When hexagonal Bi2IrSr6 (P-62m) is calculated with r2SCAN+rVV10, the resistivity times mean free path along worst axis is 347 ×10⁻¹⁶ Ω m².
When tetragonal Ni5ScAs (P4/mmm) is calculated with r²SCAN, the resistivity times mean free path along worst axis is 34.8 ×10⁻¹⁶ Ω m².
When monoclinic Al3Zn3Sc2 (Pm) is calculated with r²SCAN, the resistivity times mean free path along worst axis is 17.3 ×10⁻¹⁶ Ω m².
When YRu2Si2 (I4/mmm) is calculated with r²SCAN, the resistivity times mean free path along worst axis is 16.2 ×10⁻¹⁶ Ω m².
We ran r²SCAN on tetragonal Al4AuPd3Sr2 (P-4m2) and found that its resistivity times mean free path along worst axis is 24.4 ×10⁻¹⁶ Ω m².
When orthorhombic Pt7Ni5 (Pmm2) is calculated with r²SCAN, the resistivity times mean free path along worst axis is 19.6 ×10⁻¹⁶ Ω m² and the spin polarisation of current is 39 %.
When tetragonal ZnRu5Y2B2 (P4/mbm) is calculated with r²SCAN, the resistivity times mean free path along worst axis is 21.5 ×10⁻¹⁶ Ω m².
When orthorhombic ZnBa3 (Cmcm) is calculated with r2SCAN+rVV10, the resistivity times mean free path along worst axis is 74.1 ×10⁻¹⁶ Ω m² and the spin polarisation of current is 7 %.
When Ca6Cu2Zn (Immm) is calculated with r²SCAN, the resistivity times mean free path along worst axis is 30.4 ×10⁻¹⁶ Ω m² and the spin polarisation of current is -4 %.
When monoclinic Ga4Fe3V9 (Pm) is calculated with r²SCAN, the resistivity times mean free path along worst axis is 35.4 ×10⁻¹⁶ Ω m² and the spin polarisation of current is -4 %.
When tetragonal Ta4YC4 (I4/m) is calculated with r²SCAN, the resistivity times mean free path along worst axis is 28.2 ×10⁻¹⁶ Ω m².
We ran r²SCAN on orthorhombic Sc4AsSe3 (Cmmm) and found that its resistivity times mean free path along worst axis is 17.6 ×10⁻¹⁶ Ω m².
When monoclinic AuCa2Ge2 (C2/m) is calculated with r²SCAN, the resistivity times mean free path along worst axis is 61.9 ×10⁻¹⁶ Ω m².
We ran r²SCAN on hexagonal Pb3CuZr5 (P6_3/mcm) and found that its resistivity times mean free path along worst axis is 45.5 ×10⁻¹⁶ Ω m².
When monoclinic CoDy2Ge2 (C2/m) is calculated with r²SCAN, the resistivity times mean free path along worst axis is 79.4 ×10⁻¹⁶ Ω m².
When orthorhombic Al2Pt2Ti (Pmmn) is calculated with r²SCAN, the resistivity times mean free path along worst axis is 52.9 ×10⁻¹⁶ Ω m².
We ran r²SCAN on orthorhombic NiHoGe (Pnma) and found that its resistivity times mean free path along worst axis is 22.2 ×10⁻¹⁶ Ω m².
When tetragonal MgCa5 (P4/mmm) is calculated with r²SCAN, the resistivity times mean free path along worst axis is 16.8 ×10⁻¹⁶ Ω m².
When orthorhombic V4Si2N (Pbam) is calculated with r²SCAN, the resistivity times mean free path along worst axis is 27.9 ×10⁻¹⁶ Ω m² and the spin polarisation of current is -11 %.
When trigonal In2Zn2ScLa (P3m1) is calculated with r²SCAN, the resistivity times mean free path along worst axis is 128 ×10⁻¹⁶ Ω m².
We ran r²SCAN on Cu3Ti-type SnCu3 and found that its resistivity times mean free path along worst axis is 10.6 ×10⁻¹⁶ Ω m².
We ran r²SCAN on tetragonal Ga3Ir4ZrY2 (P-4m2) and found that its resistivity times mean free path along worst axis is 52.2 ×10⁻¹⁶ Ω m².
When orthorhombic Ga3Zn5La2 (Ibam) is calculated with r²SCAN, the resistivity times mean free path along worst axis is 20.1 ×10⁻¹⁶ Ω m².
When monoclinic TlAu2Fr2 (C2/c) is calculated with r²SCAN, the resistivity times mean free path along worst axis is 83.0 ×10⁻¹⁶ Ω m².
We ran r²SCAN on tetragonal GaRu2Ge (P4/mmm) and found that its resistivity times mean free path along worst axis is 9.45 ×10⁻¹⁶ Ω m².
When tetragonal Bi2Sr4Sb (I-42d) is calculated with r2SCAN+rVV10, the resistivity times mean free path along worst axis is 45.0 ×10⁻¹⁶ Ω m².
We ran r2SCAN+rVV10 on orthorhombic IrRhSr2Ge2 (Ibam) and found that its resistivity times mean free path along worst axis is 28.6 ×10⁻¹⁶ Ω m².
We ran r²SCAN on monoclinic Ru2Y3Si4 (C2/m) and found that its resistivity times mean free path along worst axis is 37.0 ×10⁻¹⁶ Ω m².
When orthorhombic GaMn4Zr5 (Pmmm) is calculated with r²SCAN, the resistivity times mean free path along worst axis is 47.0 ×10⁻¹⁶ Ω m².
When orthorhombic Au5Pd6Y (Cmmm) is calculated with r²SCAN, the resistivity times mean free path along worst axis is 19.9 ×10⁻¹⁶ Ω m².
We ran r²SCAN on rhombohedral Zn12Au6Mg (R-3) and found that its resistivity times mean free path along worst axis is 16.4 ×10⁻¹⁶ Ω m².
When orthorhombic InNi2Mg2 (Immm) is calculated with r²SCAN, the resistivity times mean free path along worst axis is 19.7 ×10⁻¹⁶ Ω m².